{"formula": "CaLa2Ni9", "sg": "R-3m", "xc": "DFT-r2SCAN", "ΔE_hull [meV per atom]": 21, "cohesion energy [eV per atom]": 4.52, "electronic density of states at the Fermi level N(EF) [per eV per atom]": 0.56, "Sommerfeld constant without mass enhancement [mJ/(mol K²)]": 15.8, "ρ [g/cm^3]": 7.94}